Simulation summary

r2SCAN+rVV10 predicts that NiTi2Te5 (P-3m1, No. 164) has a density of 6.33 g cm⁻³, a ΔE vs. competing phases of 18 meV atom⁻¹, an atomization energy per atom of 4.07 eV atom⁻¹ and an electronic DOS g(EF) of 0.46 per eV per atom.

r2SCAN shifted to the HSE06 gap gives LiBa2Si3 (Fddd, No. 70) a long-wavelength refractive index of 4.43, a high-frequency dielectric constant of 19.6, an optical constant n at 589 nm of 3.41, a long-wavelength birefringence of 0.821, a Δn at 589 nm of 0.316 and a direct absorption onset at α = 1 μm⁻¹ of 0.42 eV.

r2SCAN meta-GGA predicts that Sc3IrO6 (R-3) has an effective mass of electrons in the (001) plane of 3.4 m0 and an electron effective mass along the c axis of 5.1 m0.

optPBE-vdW predicts that TaMnIrAl (F-43m) has a bulk elastic modulus of 232 GPa.

MACE-MPA-0 (machine-learned potential) gives Fe3Ge (Fm-3m, No. 225) (uniaxial strain ∥ [111]: +2.4%, transverse dimensions constant) a lowest optical phonon frequency at Γ (imaginary shown as negative) of 176.8 cm-1.

r2SCAN+rVV10 gives RbAuBr2Cl (C2/m, No. 12) a shear modulus of elasticity of 6.0 GPa, a Young's modulus E of 16.4 GPa, a Poisson's ratio σ of 0.36, a density of 5.15 g cm⁻³, a bulk modulus (K) of 19.5 GPa and an A^U of 4.3.

r2SCAN meta-GGA gives FeIr2Al4 (R-3m, No. 166) a magnetic moment at the Fe site of 2.52 Bohr magnetons and a magnetic moment at the Ir site of 0.04 Bohr magnetons.

r2SCAN+rVV10 gives C26H22N4O6 (P-1) a C11 of 26.1 GPa, a C12 of 13.9 GPa, a C13 of 8.6 GPa, a C22 of 32.4 GPa, a C23 of 14.6 GPa and a C33 of 30.1 GPa.